According to r2SCAN meta-GGA, intermetallic TiRhIr2 [No. 123] has a mean Bader basin volume (Ti) of 8.4 Å³, a mean Bader basin volume (Rh) of 14.6 Å³ and a mean Bader basin volume (Ir) of 16.8 Å³. According to r2SCAN+rVV10, AuIn5Se8 [P-42m] has a computed band gap of 0.41 eV. According to DFT (PBE), Dy4GaS9Sb [No. 41] has a formation energy of -1.56 eV per atom. At the HSE03 level, Ag3Au10Ga9In2La6 [No. 3] (far configuration) (remark: doubtful: it includes the strain energy of another functional's geometry) shows an interaction energy of the pair (negative for attraction) of 0.149 eV. At the r2SCAN meta-GGA level, Sc2CoSi2 (scandium cobalt silicide) [No. 12] shows a volume of 16.1 Å³ per atom. According to r2SCAN meta-GGA, intermetallic LaAuSn [No. 216] (T/K = 600) has a frequency below which heat is carried (50%) of 25 cm-1 and a frequency below which heat is carried (90%) of 107 cm-1. According to r2SCAN meta-GGA, intermetallic Sc3Fe2Sn4 [No. 12] has a plasma frequency of 2.18 eV, a rms Fermi velocity of 2.94 ×10⁵ m/s, a resistivity times mean free path of 32.3 ×10⁻¹⁶ Ω m², a lowest plasma frequency of 1.49 eV, a highest plasma frequency of 2.68 eV and a resistivity times mean free path along best axis of 22.6 ×10⁻¹⁶ Ω m². According to r2SCAN+U+rVV10, KYCrCl6 (potassium yttrium chromium chloride) [No. 15] has a site moments (Cr) of 3.46 μB. According to r2SCAN meta-GGA, intermetallic Pd6AgSn [No. 123] has a reflectance (450 nm) of 56 %, a reflectance (550 nm) of 60 %, a reflectance (633 nm) of 62 % and a reflectance (650 nm) of 63 %. According to AM05, Ag2SeTeTl2 [No. 187] (remark: without LO-TO splitting) has a highest zone-center phonon of 174 cm⁻¹. At the r2SCAN meta-GGA level, a PRhSb(010) slab [No. 14] (top layer SbP, then Rh, from the bulk band edges) shows a surface electron affinity of 4.73 eV. According to r2SCAN+U shifted to the HSE06 gap, Na3NiSc2O6 (sodium nickel scandium oxide) [No. 12] has a computed onset above band gap of 0.04 eV, an onset of direct absorption at 10 per μm of 2.84 eV, a direct absorption at 589 nm of 0.00 per μm and an efficiency of an ideal solar cell 0.5 μm thick by direct absorption of 8.8 %.